amorphous zinc indium germanium tin oxide (Zn0.58In0.24Ge0.12Sn0.06O1.3) by r²SCAN+rVV10 (remark: a learned potential made the glass) → density 5.879 g/cm³, Young's modulus 96.252 GPa, mean coordination of the cations 4.665, mean bond length 2.019 Å, formation energy -1.661 eV/atom
C7H2BrCl2N [P21/c] by r²SCAN+rVV10 → formation energy 0.1 eV per atom
FeGeSc [#139] by DFT-PBEsol → lattice constant a 3.875 Å, lattice constant c 12.49 Å
AlLuO3 [#74] by DFT-r2SCAN → bulk modulus 211 GPa